Simulation summary

| Formula | Symmetry | Method | Result |
|---|---|---|---|
| CsCl-type cobalt monoaluminide | - | r2SCAN meta-GGA | volume of the conventional unit cell (Z = 1) 22.46 Å³; volume per atom 11.23 Å³ |
| InBPAs | P3m1 | DFT (PBE) | unit-cell volume 78.96 Å³; number of atoms in the cell 4 |